Computed values

GGA-PBE gives PbZn4Se5 (I4/mmm) a unit cell volume of 436.6 Å³ and a number of atoms in the cell of 20. rev-vdW-DF2 gives Sn3MoS7Te (P3m1) a volume of the conventional unit cell of 272.1 Å³, a number of formula units Z of 1 and a volume per atom of 22.68 Å³. GGA-PBEsol gives PtCo2Ir (C2/m) a cell volume V of 102.4 Å³ and a number of atoms in the cell of 8. r²SCAN+rVV10 predicts that Ga3Hf6Ge5Si2Te2 (I-4m2) has a unit cell volume (Z = 2) of 669.6 Å³ and a volume per atom of 18.60 Å³.